Computed values

crystal & space group & theory & result \\
\hline
LaCaGe & #189 & DFT-r2SCAN & unsigned quadrupole coupling constant (QCC) of La 42.0 MHz; highest nuclear quadrupole resonance frequency of lanthanum 8.99 MHz \\
Sr10Al4Si6O & Immm & DFT-r2SCAN & unsigned quadrupole coupling constant (QCC) of O 2.75 MHz; highest nuclear quadrupole resonance frequency of oxygen 0.764 MHz \\
Ag$_{3}$SbI$_{2}$F$_{6}$ & #12 & DFT-r2SCAN & unsigned quadrupole coupling constant (QCC) of I 348 MHz; highest nuclear quadrupole resonance frequency of iodine 98.9 MHz \\
MgCaSi & #189 & DFT-r2SCAN & unsigned quadrupole coupling constant (QCC) of Mg 3.74 MHz; highest nuclear quadrupole resonance frequency of magnesium 1.03 MHz \\
NiLaBN & #129 & DFT-r2SCAN & unsigned quadrupole coupling constant (QCC) of Ni 14.4 MHz; highest nuclear quadrupole resonance frequency of nickel 7.19 MHz; electric field gradient V$_{zz}$ at B -1.49 ×10²¹ V/m²; electric field gradient asymmetry η at the boron nucleus 0.00; unsigned quadrupole coupling constant (QCC) of B 1.46 MHz; highest nuclear quadrupole resonance frequency of boron 0.730 MHz \\
ZrBa$_{4}$O$_{6}$ & #167 & DFT-r2SCAN & unsigned quadrupole coupling constant (QCC) of O 0.659 MHz; highest nuclear quadrupole resonance frequency of oxygen 0.180 MHz \\
W$_{2}$GaCuO$_{8}$ & #15 & DFT-r2SCAN & unsigned quadrupole coupling constant (QCC) of Ga 9.72 MHz; highest nuclear quadrupole resonance frequency of gallium 4.92 MHz; electric field gradient V$_{zz}$ at W 19.4 ×10²¹ V/m²; electric field gradient asymmetry η at the tungsten nucleus 0.21 \\
C$_{8}$H$_{6}$BrN & #2 & r2SCAN+rVV10 & unsigned quadrupole coupling constant (QCC) of Br 571 MHz; highest nuclear quadrupole resonance frequency of bromine 286 MHz \\
AlIn$_{4}$Mg$_{2}$Sr & #166 & DFT-r2SCAN & unsigned quadrupole coupling constant (QCC) of Mg 2.31 MHz; highest nuclear quadrupole resonance frequency of magnesium 0.693 MHz; electric field gradient V$_{zz}$ at Al -2.35 ×10²¹ V/m²; electric field gradient asymmetry η at the aluminum nucleus 0.00; unsigned quadrupole coupling constant (QCC) of Al 8.32 MHz; highest nuclear quadrupole resonance frequency of aluminum 2.50 MHz \\
CeAsO$_{4}$Br & #12 & DFT-r2SCAN & unsigned quadrupole coupling constant (QCC) of Br 105 MHz; highest nuclear quadrupole resonance frequency of bromine 53.2 MHz \\
ScHf2Ti3N6 & C2/m & DFT-r2SCAN & unsigned quadrupole coupling constant (QCC) of Hf 59.1 MHz; highest nuclear quadrupole resonance frequency of hafnium 12.6 MHz \\
BiMgIrO6 & P-31c & DFT-r2SCAN & unsigned quadrupole coupling constant (QCC) of Mg 2.06 MHz; highest nuclear quadrupole resonance frequency of magnesium 0.618 MHz; electric field gradient V$_{zz}$ at O -10.1 ×10²¹ V/m²; electric field gradient asymmetry η at the oxygen nucleus 0.40; unsigned quadrupole coupling constant (QCC) of O 6.25 MHz; highest nuclear quadrupole resonance frequency of oxygen 1.82 MHz \\
InGeTaO6 & P-31c & DFT-r2SCAN & unsigned quadrupole coupling constant (QCC) of Ge 2.07 MHz; highest nuclear quadrupole resonance frequency of germanium 0.346 MHz; electric field gradient V$_{zz}$ at Ta 19.8 ×10²¹ V/m²; electric field gradient asymmetry η at the tantalum nucleus 0.00; unsigned quadrupole coupling constant (QCC) of Ta 1519 MHz; highest nuclear quadrupole resonance frequency of tantalum 326 MHz \\
TiPdBi & I4/mmm & DFT-r2SCAN & unsigned quadrupole coupling constant (QCC) of Pd 16.1 MHz; highest nuclear quadrupole resonance frequency of palladium 4.83 MHz; electric field gradient V$_{zz}$ at Bi -31.1 ×10²¹ V/m²; electric field gradient asymmetry η at the bismuth nucleus 0.00; unsigned quadrupole coupling constant (QCC) of Bi 317 MHz; highest nuclear quadrupole resonance frequency of bismuth 52.9 MHz \\
ZnY$_{4}$N$_{2}$S & #187 & DFT-r2SCAN & unsigned quadrupole coupling constant (QCC) of N 0.029 MHz; highest nuclear quadrupole resonance frequency of nitrogen 0.021 MHz; electric field gradient V$_{zz}$ at S 2.53 ×10²¹ V/m²; electric field gradient asymmetry η at the sulfur nucleus 0.00; unsigned quadrupole coupling constant (QCC) of S 4.24 MHz; highest nuclear quadrupole resonance frequency of sulfur 2.12 MHz \\
Ga2Pt2NiMnTi2 & P-4m2, tetragonal & DFT-r2SCAN & unsigned quadrupole coupling constant (QCC) of Mn 7.65 MHz; highest nuclear quadrupole resonance frequency of manganese 2.29 MHz; electric field gradient V$_{zz}$ at Ni -1.15 ×10²¹ V/m²; electric field gradient asymmetry η at the nickel nucleus 0.34; unsigned quadrupole coupling constant (QCC) of Ni 4.49 MHz; highest nuclear quadrupole resonance frequency of nickel 2.29 MHz \\
SnTiMnO$_{6}$ & #102 & r2SCAN+U & unsigned quadrupole coupling constant (QCC) of Ti 12.4 MHz; highest nuclear quadrupole resonance frequency of titanium 2.46 MHz; electric field gradient V$_{zz}$ at Sn -4.61 ×10²¹ V/m²; electric field gradient asymmetry η at the tin nucleus 0.76 \\
YSc2MgO & P4/mmm & DFT-r2SCAN & unsigned quadrupole coupling constant (QCC) of O 0.511 MHz; highest nuclear quadrupole resonance frequency of oxygen 0.153 MHz \\
In$_{3}$MnRb$_{3}$Br$_{8}$ & #166 & r2SCAN+U+rVV10 & unsigned quadrupole coupling constant (QCC) of Mn 1.62 MHz; highest nuclear quadrupole resonance frequency of manganese 0.485 MHz; electric field gradient V$_{zz}$ at In 2.55 ×10²¹ V/m²; electric field gradient asymmetry η at the indium nucleus 0.49; unsigned quadrupole coupling constant (QCC) of In 47.7 MHz; highest nuclear quadrupole resonance frequency of indium 7.79 MHz \\
Al$_{2}$MgSe$_{2}$S$_{2}$ & #166 & r2SCAN+rVV10 & unsigned quadrupole coupling constant (QCC) of S 12.0 MHz; highest nuclear quadrupole resonance frequency of sulfur 6.02 MHz \\
Nb6Ru2Al & C2/m & DFT-r2SCAN & unsigned quadrupole coupling constant (QCC) of Al 4.34 MHz; highest nuclear quadrupole resonance frequency of aluminum 1.24 MHz \\
AlGa$_{3}$Pd$_{4}$ & #146 & DFT-r2SCAN & unsigned quadrupole coupling constant (QCC) of Al 7.00 MHz; highest nuclear quadrupole resonance frequency of aluminum 2.10 MHz \\
Ca2GaRhO6 & P21/c & DFT-r2SCAN & unsigned quadrupole coupling constant (QCC) of Ga 6.17 MHz; highest nuclear quadrupole resonance frequency of gallium 3.50 MHz; electric field gradient V$_{zz}$ at Rh 6.07 ×10²¹ V/m²; electric field gradient asymmetry η at the rhodium nucleus 0.62 \\
GaZnBa$_{3}$ & #63 & r2SCAN+rVV10 & unsigned quadrupole coupling constant (QCC) of Ga 3.70 MHz; highest nuclear quadrupole resonance frequency of gallium 1.85 MHz \\